Calculated properties

Q: What does r²SCAN give for a (111)-oriented Os₂Np surface in Fd3̄m, #227 (3 Os termination above Np and, on the other side, Np termination above Os)?
A: The averaged surface energy E_surf is 2.52 J m-2 and the mean direction-averaged surface stress (tensile positive) is 3.5 N/m.

Q: What does r2SCAN+rVV10 give for a (110)-oriented Bi₂SnLa₄ surface in I4̄2d, #122 (Sn termination above La and, on the other side, La termination above Bi)?
A: The averaged surface energy E_surf is 1.01 J m-2 and the mean direction-averaged surface stress (tensile positive) is 0.3 N/m.

Q: What does r2SCAN+rVV10 give for a (110)-oriented ordered AgGaTe₁.₅Se₀.₅ surface in C2, #5 (Se termination above Ga and, on the other side, Ag termination above Te)?
A: The averaged surface energy E_surf is 0.44 J m-2 and the mean direction-averaged surface stress (tensile positive) is 0.0 N/m.

Task: estimate the r²SCAN result for the (10-11) surface of Mg2PtZn3 in R-3m (ending in half a plane of Mg over Zn and, on the other side, ending in half a plane of Mg over PtZn2).
Answer: averaged surface energy E_surf 1.25 J m-2 and mean direction-averaged surface stress (tensile positive) 1.3 N/m

Task: estimate the r²SCAN result for a (100)-oriented Cr₂Nb₂C₃ surface in C2/m, #12 (C termination above Nb and, on the other side, Nb termination above Cr).
Answer: averaged surface energy E_surf 3.15 J m-2 and mean direction-averaged surface stress (tensile positive) -0.3 N/m

Task: estimate the r²SCAN result for the (101) surface of Si3C in P-4m2 (ending in SiC over Si and, on the other side, ending in Si over Si and SiC).
Answer: averaged surface energy E_surf 0.76 J m-2 and mean direction-averaged surface stress (tensile positive) 1.1 N/m

Q: What does r²SCAN give for a (100)-oriented In₂RuLi surface in Fm3̄m, #225 (2 In termination above LiRu and, on the other side, LiRu termination above 2 In)?
A: The averaged surface energy E_surf is 1.46 J m-2 and the mean direction-averaged surface stress (tensile positive) is 0.9 N/m.

Task: estimate the r²SCAN result for a (0001)-oriented Mg₁₇Y₂ surface in R3̄m, #166 (Y₂Mg₆ termination above Mg and, on the other side, Mg termination above 3 Mg).
Answer: averaged surface energy E_surf 0.78 J m-2 and mean direction-averaged surface stress (tensile positive) 0.6 N/m

Q: What does r²SCAN give for a (111)-oriented Cu₂YO₄ surface in C2/c, #15 (O termination above YO and, on the other side, O termination above Cu)?
A: The averaged surface energy E_surf is 1.38 J m-2, the filled surface-state position with respect to the VB maximum is 0.17 eV and the mean direction-averaged surface stress (tensile positive) is 1.0 N/m.

Task: estimate the r2SCAN+rVV10 result for a (101̄16)-oriented ordered CdSe₀.₂₅S₀.₇₅ surface in R3m, #160 (Cd₄SeS₃ termination above Cd₄SeS₃).
Answer: averaged surface energy E_surf 0.55 J m-2 and mean direction-averaged surface stress (tensile positive) 0.2 N/m

Q: What does r²SCAN give for a (0001)-oriented CuZr₆As₂ surface in P6̄2m, #189 (Zr₃Cu termination above Zr₃As₂ and, on the other side, Zr₃As₂ termination above Zr₃Cu)?
A: The averaged surface energy E_surf is 1.77 J m-2 and the mean direction-averaged surface stress (tensile positive) is 1.9 N/m.

Task: estimate the r²SCAN result for the (100) surface of gamma-Au5Zn8 in I-43m (ending in half a plane of Zn over 2 Zn and 4 Au and, on the other side, ending in half a plane of Zn over Au).
Answer: averaged surface energy E_surf 0.96 J m-2 and mean direction-averaged surface stress (tensile positive) 0.0 N/m

Task: estimate the r²SCAN result for a (101̄1)-oriented Zn₅Sr surface in P6/mmm, #191 (a half-occupied layer of Zn termination above Zn and Zn and, on the other side, a half-occupied layer of Zn termination above SrZn₂).
Answer: averaged surface energy E_surf 1.01 J m-2 and mean direction-averaged surface stress (tensile positive) 0.9 N/m

Task: estimate the r²SCAN result for a (0001)-oriented Y₈GeP₃S₄ surface in R3̄m, #166 (4 S termination above 4 Y and, on the other side, 4 Y termination above GeP₃).
Answer: averaged surface energy E_surf 1.72 J m-2 and mean direction-averaged surface stress (tensile positive) -0.1 N/m

Q: What does r²SCAN give for a (010)-oriented Cu₆Y₂Ba₄O₁₃ surface in Pmmm, #47 (Ba (out of Ba₂YO₂) termination above Cu₃O₅, Ba₂YO₂ and Cu₃O₄ and, on the other side, BaYO₂ (out of Ba₂YO₂) termination above Cu₃O₄)?
A: The averaged surface energy E_surf is 1.15 J m-2 and the mean direction-averaged surface stress (tensile positive) is 1.4 N/m.

Q: What does r2SCAN+rVV10 give for the (110) surface of In3AlSb4 in P-43m (ending in InAlSb2 over In2Sb2 and, on the other side, ending in In2Sb2 over InAlSb2)?
A: The averaged surface energy E_surf is 0.60 J m-2 and the mean direction-averaged surface stress (tensile positive) is 0.5 N/m.